DFT results

Er₂Ni₂Al (Immm, #71) was studied in SevenNet-l3i5 (machine-learned potential), where its lowest optical phonon at the zone centre (negative if imaginary) equals 89.27 cm⁻¹.
an AuSn₄(110)/KI(110) Schottky contact was studied in r2SCAN+rVV10 with HSE06 band edges (remark: this method failed a lab check: a barrier's change between two metals on one substrate), where its electron barrier equals 2.51 eV and its hole barrier equals 2.20 eV.
Within B1WC, Li₂Ba₂BiAs (P6̄m2, #187) is found to have a calculated smallest direct gap of 1.302 eV.
CrMnIr2 (P4/mmm) was studied in r2SCAN (remark: metallic, and in good metals electrons carry most of the heat), where its electronic thermal conductivity by Wiedemann Franz at 300 K (PBEsol) equals 52 W/(m K), its bulk over shear modulus equals 1.54, its longitudinal sound speed equals 5.30 km/s, its transverse sound speed equals 3.13 km/s, its mean sound speed equals 3.47 km/s, its Debye temperature equals 433 K and its minimum lattice thermal conductivity equals 1.1 W/(m K).
Hf₂Cr₃Ir (P6₃/mmc, #194) was studied in r2SCAN, where its nearest neighbours (Cr–Cr) equals 2.44 Å, its nearest neighbours (Cr–Ir) equals 2.62 Å and its nearest neighbours (Hf–Ir) equals 2.97 Å.
Within r2SCAN+rVV10, As₂₃Te₇₇ glass (remark: a learned potential made the glass) is found to have a harmonic heat capacity (100 K) of 0.177 J/(g K), a harmonic heat capacity (150 K) of 0.196 J/(g K), a harmonic heat capacity (200 K) of 0.204 J/(g K), a harmonic heat capacity (250 K) of 0.208 J/(g K), a harmonic heat capacity (300 K) of 0.210 J/(g K) and a harmonic heat capacity (400 K) of 0.213 J/(g K).
Rb₃TaPo₂S₂ (Fmm2, #42) was studied in r2SCAN+rVV10, where its energy above hull equals 80 meV/atom, its cohesive energy equals 3.82 eV/atom, its density equals 4.89 g/cm³ and its formation energy with spin-orbit coupling equals -1.041 eV/atom.
Within r2SCAN, GaRuSbO6 (P42nm) is found to have a field gradient Vzz (Ga) of 2.64 ×10²¹ V/m², a field gradient's asymmetry (Ga) of 0.33, a quadrupole coupling size (Ga) of 10.9 MHz, a highest NQR line (Ga) of 5.56 MHz, a field gradient Vzz (Ru) of 18.3 ×10²¹ V/m² and a field gradient's asymmetry (Ru) of 0.14.
SrZrN₂ (I4̄2d, #122) was studied in r2SCAN, where its calculated band gap equals 2.67 eV.
alpha-elemental bismuth was studied in r2SCAN+rVV10 (remark: doubtful: the k-mesh, or the interpolation on it, may be too coarse), where its density of states within about 0.2 eV of the Fermi level equals 0.074 states/eV per atom.
InTaO₄ (indium orthotantalate) (I4₁md, #109) was studied in r2SCAN, where its electron density of states mass equals 0.83 m_e, its effective density of conduction states at 300 K equals 1.9e+19 per cm³, its distance to the next conduction band equals 0.62 eV, its hole mass equals 2.2 m_e, its hole density of states mass equals 2.1 m_e and its effective density of valence states at 300 K equals 7.9e+19 per cm³.
Within PBEsol, AcScTeO₆ (P312, #149) is found to have an elastic Debye temperature of 390.4 K.
Er₂Te₅O₁₃ (P1̄, #2) was studied in r2SCAN+rVV10, where its hole mass (at 9° from [101]) equals 1.2 m_e, its hole mass (at 9° from the normal to the ac plane) equals 4.0 m_e and its hole mass (at 22° from [10−1]) equals 5.6 m_e.
The Al_Si defect in Ag₂BeSiSe₄ (I4̄, #82) was studied in r2SCAN with HSE06 band edges, where its transition level above valence band (0/-1) equals 0.18 eV and its transition level below conduction band (0/-1) equals 2.26 eV.
ErCoC₂ (Amm2, #38) was studied in r2SCAN, where its resistivity at 300 K (a) equals 41 μΩ cm, its resistivity at 300 K (b) equals 72 μΩ cm and its resistivity at 300 K (c) equals 56 μΩ cm.
Within r2SCAN+rVV10, CaAgAl₆ (P4/mmm, #123) is found to have a density of states within about 0.4 eV of the Fermi level of 0.223 states/eV per atom.